DFT results

| compound | symmetry | case | theory | Np IS vs. NpAl2 [mm/s] |
|---|---|---|---|---|
| MnNpCl5 | C2/c | 237Np Mössbauer resonance | DFT (r2SCAN) | 31 |